{"compound": "xenotime-type lutetium(III) phosphate", "method": "DFT (PBEsol)", "conventional cell volume [Å³]": 274.1, "number of formula units Z": 4}
{"compound": "monoclinic Li4FeAlO6", "space_group": "No. 5", "method": "r2SCAN+U", "conventional cell volume [Å³]": 194.2, "number of atoms in the cell": 24}
{"compound": "trigonal TaFeAl10", "space_group": "No. 149", "method": "DFT (PBEsol)", "conventional cell volume (12 atoms) [Å³]": 180.9}
{"compound": "tetragonal TiTaW2", "space_group": "No. 123", "method": "PET-OMAD-S (machine-learned potential)", "cell volume [Å³]": 64.22, "number of formula units Z": 1}